Calculated properties

Formula  Symmetry  System  Theory  d_max from O to its first coordination shell [Å]
C2H4O2SSe  Pc, No. 7  -3% strain applied along the [010] axis  HSE06+D3  1.432